Computed values

According to DFT-r2SCAN, Ti4Al in P21/m has a highest magnetic moment on any atom of 0.57 Bohr magnetons, a magnetisation μ0M of 0.00 T and a magnitude of the spin polarisation P at the Fermi energy of 0.00 %.